Ag2InAlSe4 [No. 82] by r²SCAN (remark: signs depend on the cell's orientation) -> second-order NLO tensor element d14 27.5 pm/V, second-order NLO tensor element d31 -19.5 pm/V
Cs6HCl2F3 [C2/m] by r²SCAN+rVV10 -> average net Bader charge per Cs atom 0.85 e, average net Bader charge per H atom -0.77 e, average net Bader charge per Cl atom -0.84 e, average net Bader charge per F atom -0.89 e
ScCoCuSi2 [No. 119] by r²SCAN -> interband ε_2 at 0.5 eV 37, interband ε_2 at 0.75 eV 39, interband ε_2 at 1 eV 28, interband ε_2 at 1.25 eV 23, interband ε_2 at 1.5 eV 19, interband ε_2 at 2 eV 16
Ti5ZnGa3 [P63/mcm] by r²SCAN -> average net Bader charge per Ti atom 1.02 e, average net Bader charge per Zn atom -0.61 e, average net Bader charge per Ga atom -1.49 e